PBE run on K2Cu2HfS4 (P42/mcm, #132) finished: density = 3.98 g/cc, energy relative to competing phases = 42 meV atom⁻¹, atomization energy per atom = 4.12 eV per atom
r2SCAN run on Y2Os2Al2B (I4/mmm) finished: density = 7.97 g/cc, atomization energy per atom = 5.96 eV per atom, N(E_F) = 0.44 per eV per atom
PBE run on PbF4 (lead tetrafluoride) (I4/mmm, #139) finished: density = 5.49 g/cc, energy relative to competing phases = -138 meV atom⁻¹, atomization energy per atom = 3.35 eV per atom [measured: density = 6.7 g/cm³ (293 K), cohesive energy = 3.02 eV per atom (heats of formation)]
PBEsol run on LiNiBC (P4/nmm) finished: density = 3.424 g/cc, mean nearest-neighbour distance = 1.757 Å, lattice constant a = 3.383 Å, ⟨d⟩ from the Li site to its 5 NNs = 2.355 Å